DFT results

formula; symmetry; method; result
CaCd2SSe2; Imm2, #44; PET-OMat-S (machine-learned potential); cell volume V (Z = 2) 365.1 Å³
LaScGe; I4/mmm; DFT (r2SCAN); "unit-cell volume (12 atoms) 312.8 Å³; volume per atom 26.07 Å³"
TaTiRu2Rh2Co2; Pmmm, #47; PET-OMAD-S (machine-learned potential); "unit cell volume (Z = 1) 104.9 Å³; volume per atom 13.12 Å³"
ZrTiAl2; P4/mmm, #123; DFT (r2SCAN); "cell volume V 71.12 Å³; number of formula units Z 1"
CaMgAsI; P3m1, #156; HSE06+D3; "cell volume (Z = 1) 113.3 Å³; volume per atom 28.33 Å³"
ordered InSe0.5S0.5; C2/m, #12; PBE+D3(BJ); "cell volume V 388.9 Å³; number of atoms in the cell 16; volume per atom 24.31 Å³"
KPtSi3; I4mm; DFT (r2SCAN); conventional cell volume (10 atoms) 186.0 Å³
TiV4W; F-43m, #216; r2SCAN+SOC; volume of the conventional unit cell (24 atoms) 342.4 Å³
CoPt7; Fm-3m, #225; DFT (r2SCAN); "cell volume V (Z = 4) 478.4 Å³; volume per atom 14.95 Å³"
Al3Mo2Cu; P4/mmm, #123; DFT-PBEsol; unit cell volume (6 atoms) 87.95 Å³
GaVSe4; Pnc2, #30; DFT-PBEsol; volume of the conventional unit cell (12 atoms) 242.8 Å³
Ge2BiSb3S8; Cm; rev-vdW-DF2; "volume of the conventional unit cell 651.3 Å³; number of formula units Z 2; volume per atom 23.26 Å³"
NbIr; P4/mmm; PBE+D3; conventional cell volume (2 atoms) 31.18 Å³
ZrNbSi; Pnma, #62; DFT-PBEsol; cell volume (12 atoms) 210.9 Å³
GeSbO2I; I4mm, #107; DFT (r2SCAN); "unit cell volume 193.5 Å³; number of formula units Z 2"
TiIrP; F-43m, #216; DFT-PBE; "unit cell volume 195.1 Å³; number of atoms in the cell 12"
TiTaGeC; P-6m2, #187; DFT (r2SCAN); "unit cell volume 109.4 Å³; number of formula units Z 2"
CaCu3SiGe3O12; R-3; B3LYP; "unit-cell volume (hexagonal axes) 561.9 Å³; number of formula units Z 3"
Ti4C2AsP; P-6m2; DFT (r2SCAN); "unit-cell volume 103.5 Å³; number of formula units Z 1"
Ru3Rh; P63/mmc, #194; DFT-PBEsol; "conventional cell volume 107.2 Å³; number of atoms in the cell 8"
La2Ce4O11; P21/c; DFT (r2SCAN); "cell volume 1019 Å³; number of formula units Z 4"
TiO2; P3221; revPBE; "conventional cell volume (Z = 3) 183.0 Å³; volume per atom 20.34 Å³"
Mg7Sn; P-6m2, #187; MACE-MPA-0 (machine-learned potential); "unit-cell volume (8 atoms) 183.6 Å³; volume per atom 22.95 Å³"
Sr2CuGa2As3; P-6m2, #187; r2SCAN+rVV10; "volume of the unit cell 187.7 Å³; number of atoms in the cell 8; volume per atom 23.46 Å³"